First-principles data

## orthorhombic Cs3CoFeO5 (Ama2)
r²SCAN+U results
density: 4.44 g/cm³
energy above competing phases: 49 meV/atom